Calculated properties

## tetragonal europium silver silicide EuAg2Si2 (I4/mmm, No. 139), +1.6% (110) biaxial strain
PET-OMat-S (machine-learned potential) results
energy relative to the unstrained cell: 4.456 meV/atom
mean in-plane stress, positive in tension: 2.200 GPa

## rhombohedral intermetallic BaPdCuGa (R3m, No. 160)
r2SCAN meta-GGA results
elastic constant (C11): 111 GPa
elastic constant (C12): 53.0 GPa
elastic constant (C13): 28.6 GPa
elastic constant (C33): 86.8 GPa
elastic constant (C44): 9.9 GPa
elastic constant (C14): -1.1 GPa

## Sc4IrBi (P21/m)
r2SCAN meta-GGA results
electrons per atom (filled shells, Bi 6p): 4.0
band centre from the Fermi level (filled shells, Bi 6p): -3.27 eV

## Cu2ZnMn(AsO4)2 (C2/m)
r2SCAN+U results
energy above competing phases: 34 meV/atom

## 1L SnS supported on Sc (10-10)
r2SCAN+rVV10 results
remark: the sheet didn't stay whole
unrelaxed work of separation: 4.399 J/m²
work function of the contact: 3.655 eV
change of vacuum level on adding the sheet: 0.366 eV

## orthorhombic yttrium rhodium silicide Y2Rh2Si3 (Cmcm, No. 63)
r2SCAN meta-GGA results
formation energy: -1.01 eV/atom

## wurtzite-stannite Cu2ZnGeS4
r2SCAN meta-GGA results
largest Pockels coefficient: 3.90 pm/V
largest n3r: 89.1 pm/V
largest n3r over the permittivity along the field: 8.70 pm/V

## monoclinic intermetallic Y3Cu4Al7 (C2/m, No. 12)
r2SCAN meta-GGA results
absorption of a small sphere in water (400 to 700 nm): 16 μm²/μm³
absorption of a small sphere in water (700 to 1350 nm): 4.6 μm²/μm³